Computed values

Calculations on a La2Si2O7 (011) [P21/c]/Bi2MoO6 (100) [Pca21] stack with r²SCAN+rVV10 yield a work of separation (WoS) of 1.19 J m-2, a shortest interatomic distance across the interface of 2.11 Å and an interfacial dipole of -1.63 eV. Calculations on a PdCu3 (110) [Pm-3m]/YPtSb (110) [F-43m] stack with r²SCAN+rVV10 (remark: this method failed a lab check: work of separation) yield a work of separation (WoS) of 2.59 J m-2. Calculations on a RuSe2 (100) [Pa-3]/BaZrO3 (100) [Pm-3m] stack with r²SCAN+rVV10 yield a work of separation (WoS) of 0.71 J m-2, a shortest interatomic distance across the interface of 2.92 Å and an interfacial dipole of -0.25 eV. With r²SCAN+rVV10, we obtain for P212121 Ag2GeO3(011) on F-43m BN(110) a work of separation (WoS) of 1.31 J m-2, a shortest interatomic distance across the interface of 1.51 Å and an interfacial dipole of -2.53 eV.